Simulation summary

marcasite-type FeSe2 in Pnnm, #58 / r2SCAN / total magnetic moment: 0.00 μB/formula unit
MgZn2N2 in Pmma, #51 / r2SCAN / total magnetic moment: 0.00 μB/formula unit